Computed values

r2SCAN run on (100) RhNb3 surface (space group Pm-3n, No. 223) finished: molecular CH4 adsorption energy (DFT, r2SCAN) = -0.25 eV